Computed values

hybrid DFT (HSE06) gives Ba2CuO3 in Immm a sizes of the largest moments within atomic spheres (Cu) of 0.61 μB.